DFT results

SevenNet-0+D3(BJ) (machine-learned potential) predicts that lithium silver fluoride (LiAg4F5) in I4/m has a volume of 13.1 Å³/atom. B3LYP predicts that cubic perovskite rubidium manganese trifluoride has a formation energy of -3.06 eV/atom. Boltzmann equation in the hybrid HSE06 predicts that calcium copper oxide (CaCu2O4) in I4_1/a has a share of the lattice thermal conductivity that is tunnelling between modes at 300 K by the Boltzmann equation in HSE06 of 2.40 %, a ratio of the best direction's lattice thermal conductivity to the worst's at 300 K by the Boltzmann equation in HSE06 of 1.46, a lattice thermal conductivity in its worst direction at 300 K by the Boltzmann equation in HSE06 of 12.82 W/(m K), a mean width of the phonons, as a share of their frequency, in HSE06 at 300 K of 1.0 % and a mean lattice thermal conductivity in HSE06 at 300 K of 14.79 W/(m K). GGA-PBEsol predicts that B2NP in Pmc2_1 has a hole mass (harmonic mean over directions) of 0.271 m_e, a shear modulus (Hill average) of 218.0 GPa, a Young's modulus (Hill average) of 499.5 GPa, a Poisson's ratio (Hill average) of 0.146 and a Vickers hardness (empirical estimate) of 32.92 GPa.